DFT results

formula, symmetry, functional, result
trigonal SrCaCdF6, "P-31c, trigonal", r²SCAN, electron density of states mass 0.61 m_e; effective density of conduction states at 300 K 1.2e+19 per cm³; distance to the next conduction band 1.09 eV; hole mass 18 m_e; hole density of states mass 26 m_e; effective density of valence states at 300 K 3.3e+21 per cm³
Na3In3RhO8, R-3m, r²SCAN, electron density of states mass 3.4 m_e; effective density of conduction states at 300 K 1.6e+20 per cm³; distance to the next conduction band of its spin 2.05 eV; distance to the conduction bottom of the other spin 1.98 eV; hole mass 8.3 m_e; hole density of states mass 13 m_e
rhombohedral Ca4CdF10, "R-3m, rhombohedral", r²SCAN, electron density of states mass 1.3 m_e; effective density of conduction states at 300 K 3.7e+19 per cm³; distance to the next conduction band 2.48 eV; hole mass 8.8 m_e; hole density of states mass 12 m_e; effective density of valence states at 300 K 1.1e+21 per cm³
cubic Cd4B6O13, "I-43m, cubic", r²SCAN, electron density of states mass 0.56 m_e; effective density of conduction states at 300 K 1.1e+19 per cm³; distance to the next conduction band 3.78 eV; hole mass 7.5 m_e; hole density of states mass 22 m_e; effective density of valence states at 300 K 2.5e+21 per cm³
monoclinic K2Au2UTe4, "C2/m, monoclinic", r2SCAN+rVV10, electron density of states mass 7.0 m_e; effective density of conduction states at 300 K 4.7e+20 per cm³; distance to the next conduction band of its spin 0.18 eV; hole mass 0.64 m_e; hole density of states mass 1.5 m_e; effective density of valence states at 300 K 4.5e+19 per cm³
rhombohedral PaOAt2, "R3m, rhombohedral", r2SCAN+rVV10, electron density of states mass 1.1 m_e; effective density of conduction states at 300 K 3e+19 per cm³; distance to the next conduction band of its spin 0.18 eV; distance to the conduction bottom of the other spin 0.19 eV; hole mass 0.49 m_e; hole density of states mass 1.2 m_e
Rb3(SO4)F, I4/mcm, r²SCAN, electron density of states mass 0.46 m_e; effective density of conduction states at 300 K 7.9e+18 per cm³; distance to the next conduction band 1.96 eV; hole mass 6.6 m_e; hole density of states mass 14 m_e; effective density of valence states at 300 K 1.4e+21 per cm³
orthorhombic CsPbPdF6, "Imma, orthorhombic", r²SCAN, electron density of states mass 2.8 m_e; effective density of conduction states at 300 K 1.1e+20 per cm³; distance to the next conduction band of its spin 0.09 eV; hole mass 1.6 m_e; hole density of states mass 3.0 m_e; effective density of valence states at 300 K 1.3e+20 per cm³
Ca2Mn(BO3)2, C2/m, r2SCAN+U, electron density of states mass 0.82 m_e; effective density of conduction states at 300 K 1.9e+19 per cm³; distance to the next conduction band of its spin 0.66 eV; hole mass 45 m_e; hole density of states mass 17 m_e; effective density of valence states at 300 K 1.8e+21 per cm³
monoclinic Ca(BF4)2, "C2/c, monoclinic", r²SCAN, electron density of states mass 0.71 m_e; effective density of conduction states at 300 K 1.5e+19 per cm³; distance to the next conduction band 0.53 eV; hole mass 29 m_e; hole density of states mass 24 m_e; effective density of valence states at 300 K 3e+21 per cm³
monoclinic PbIn2ThTe4, "P2/m, monoclinic", r2SCAN+rVV10, electron density of states mass 2.3 m_e; effective density of conduction states at 300 K 9e+19 per cm³; distance to the next conduction band 0.18 eV; hole mass 0.31 m_e; hole density of states mass 0.47 m_e; effective density of valence states at 300 K 8e+18 per cm³
Au2InAsSe4, P1, r2SCAN+rVV10, electron density of states mass 0.86 m_e; effective density of conduction states at 300 K 2e+19 per cm³; distance to the next conduction band 0.84 eV; hole mass 0.92 m_e; hole density of states mass 1.6 m_e; effective density of valence states at 300 K 5.1e+19 per cm³
CsBe2VCl8, R-3, r2SCAN+U+rVV10, electron density of states mass 3.7 m_e; effective density of conduction states at 300 K 1.8e+20 per cm³; distance to the next conduction band of its spin 1.47 eV; distance to the conduction bottom of the other spin 1.29 eV; hole mass 4.0 m_e; hole density of states mass 5.7 m_e
LiGdTe2, R-3m, r2SCAN+rVV10, electron density of states mass 0.77 m_e; effective density of conduction states at 300 K 1.7e+19 per cm³; distance to the next conduction band of its spin 0.44 eV; hole mass 0.62 m_e; hole density of states mass 1.6 m_e; effective density of valence states at 300 K 5.2e+19 per cm³
rhombohedral PtBr2, "R-3m, rhombohedral", r2SCAN+rVV10, electron density of states mass 1.5 m_e; effective density of conduction states at 300 K 4.7e+19 per cm³; distance to the next conduction band 0.01 eV; hole mass 13 m_e; hole density of states mass 8.8 m_e; effective density of valence states at 300 K 6.5e+20 per cm³
monoclinic BaZnAs2O7, "P2_1/c, monoclinic", r²SCAN, electron density of states mass 0.45 m_e; effective density of conduction states at 300 K 7.6e+18 per cm³; distance to the next conduction band 0.77 eV; hole mass 12 m_e; hole density of states mass 11 m_e; effective density of valence states at 300 K 9.1e+20 per cm³